First-principles data

Ba2VO4 (#14)
functional: r²SCAN+U
elastic modulus c11: 103 GPa
elastic modulus c12: 44.9 GPa
elastic modulus c13: 47.4 GPa
elastic modulus c22: 145 GPa
elastic modulus c23: 47.9 GPa
elastic modulus c33: 105 GPa

Zn2GaPN4 (#82), Li_Zn, site 2c at 0 0.5 0.25
functional: r²SCAN with HSE06 band edges
remark: further charges may be stable
spectral width of the emission at T = 300 K (e⁻ capture, initial q = 0): 0.55 eV

Pmc21 AlGaN2(100) [wurtzite (11-20)] on Cm AlGa3N4(010) [wurtzite (11-20)]
functional: r²SCAN+rVV10 with HSE06 band edges
valence band offset ΔE_v (positive if lower in AlGa3N4): -0.272 eV
conduction band offset ΔE_c (positive if lower in AlGa3N4): 0.385 eV

NbW2Se4S2 (R3m)
functional: r²SCAN+rVV10
density of electronic states at ε_F: 0.29 per eV per atom

TaOs8C (Cmcm), (010) surface
functional: DFT (r2SCAN)
surface energy: 3.21 J m-2

CaLa6Mg (#12)
functional: DFT (r2SCAN)
elastic modulus c44: 21.6 GPa
elastic modulus c55: 12.4 GPa
elastic modulus c66: 19.5 GPa
elastic modulus c15: -6.1 GPa
elastic modulus c25: -1.4 GPa
elastic modulus c35: 6.0 GPa

MnPdPt4As (#123)
functional: DFT (r2SCAN)
magnetization: 0.49 T
spin polarisation P(E_F): 31 %

Ti2WB2, (100) film, about 9 Å thick (on the ordered crystal's own axes)
functional: SG4
E_vac − E_F: 3.78 eV